- Hf2AuAl3 (R-3m): r²SCAN shear modulus 95 GPa, Young's modulus 233 GPa
- CoAuSb2 (P-3m1): r²SCAN shear modulus 29.5 GPa, Young's modulus 80.3 GPa, Poisson ratio 0.36, density 10.4 g/cm³, hydrostatic bulk modulus 97.0 GPa, universal anisotropy index 1.8
- SrLaCu$_2$Si$_2$ (P-3m1, no. 164): r²SCAN shear modulus 42.2 GPa, Young's modulus 106 GPa, Poisson ratio 0.26, density 5.13 g/cm³, hydrostatic bulk modulus 71.7 GPa, universal anisotropy index 0.06
- Ga2S3 (Cmc21): r2SCAN+rVV10 shear modulus 18 GPa, Young's modulus 44 GPa